TiMn7Ni8As8 (space group F-43m)
functional: DFT-r2SCAN
net magnetization: 1.21 μ_B/atom

BaTiSb (space group P4/nmm, no. 129)
functional: DFT-r2SCAN
net magnetization: 0.31 μ_B/atom

FeCoNi<sub>3</sub> (space group Cm, no. 8)
functional: DFT-HSE06
remark: doubtful: the cell isn't fully relaxed
net magnetization: 1.49 μ_B/atom

(110) GdCu<sub>2</sub>In surface (space group Fm-3m, no. 225), film thickness 9.3 Å
functional: PBEsol+SOC
net magnetization: 1.79 μ_B/atom